Sn2Pb4S2Te3Se (No. 5) by DFT-r2SCAN (remark: doubtful: the cell and its end members may not have kept one structure) => alloy formation enthalpy from the Imm2 parent compounds Pb2SnSSe2 and Pb2SnSTe2 6.638 meV per atom